FeRhAu (P4/nmm) by SCAN+rVV10 (remark: another spin order may be lower) -> magnetic moment 3.38 μB/formula unit
Cl6 Co1 Tl1 V1 (C2, No. 5) by r2SCAN+U+rVV10 -> net magnetic moment 0.00 μB per formula unit
Fe1 Sc2 Sn2 Tl4 (I4/mmm, No. 139) by PBEsol+SOC (remark: another spin order may be lower) -> magnetic moment 0.96 μB/formula unit
Se1 Sn1 Th1 (P4/nmm, No. 129) by r2SCAN+rVV10 -> net magnetic moment 0.00 μB per formula unit